Calculated properties

Task: estimate the r²SCAN+rVV10 result for Mg1 N1 Sr1 (space group Cmcm).
Answer: mean Bader charge on strontium atoms 0.76 e, mean Bader charge on magnesium atoms 1.64 e and mean Bader charge on nitrogen atoms -2.40 e

Q: What does MEAM (force field) give for rock-salt NbC (+1.6% equibiaxial strain in (110), other strain components zero)?
A: The strain energy is 14.39 meV atom⁻¹ and the avg. in-plane stress (+ = tension) is 11.71 GPa.